DFT results

half-Heusler HfPtGe; LDA; direction-averaged hole mass mh (harmonic mean): 0.336 m_e; polycrystalline shear modulus in the Voigt-Reuss-Hill approximation: 67.60 GPa; polycrystalline Young's modulus (Hill): 179.7 GPa; stiffness matrix element C11: 238.1 GPa; stiffness matrix element C12: 143.5 GPa
SrLuPd (P-62m, no. 189); r2SCAN, for the best-conducting or the mean polarisation; lowest plasmon energy for the most conductive or the average polarisation: 10.65 eV
ScCo4Si2 (P42/mnm, no. 136); r2SCAN; volumetric mass density: 6.35 g/cm³; ΔE vs. competing phases: 60 meV/atom; E_coh per atom: 5.06 eV per atom; total density of states (TDOS) at EF: 0.66 per eV per atom
VRe2O9 (Cmc21, no. 36); r2SCAN+U+rVV10; maximum on-site magnetic moment: 0.67 Bohr magnetons; magnetization: 0.00 T; energy of the lowest non-ferromagnetic order relative to the ferromagnetic state: -6 meV per magnetic atom
Mg8Pb3Si (Pm-3m, no. 221); PBEsol; incompressibility: 43 GPa
KSbO3 (R-3, no. 148); r2SCAN; ε∞: 3.02; frequency of the lowest Γ-point optical mode: 132 cm⁻¹; ω_max(Γ) with LO–TO splitting: 671 cm⁻¹
LiMgPtIn (F-43m); r2SCAN; magnetic moment: 0.00 μB per atom
CoWN2 (P63/mmc, no. 194); r2SCAN; magnetic moment: 0.00 μB per atom
GaInO3 (R3c, no. 161); PBE; direction-averaged hole mass mh (harmonic mean): 1.629 m_e; highest Γ-point phonon frequency of the simulation cell: 603.9 cm⁻¹
CsCuF4 (I4/mcm, no. 140); r2SCAN+rVV10; volumetric mass density: 4.68 g/cm³; ΔE vs. competing phases: 22 meV/atom; E_coh per atom: 3.64 eV per atom
vacancy-ordered double perovskite Cs2HfBr6 (Fm-3m); HSE06; computed minimum direct band gap: 4.39 eV
GdMgIn (P-62m, no. 189); r2SCAN; maximum on-site magnetic moment: 7.27 Bohr magnetons; modulus of the electron spin polarization P(EF): 19 %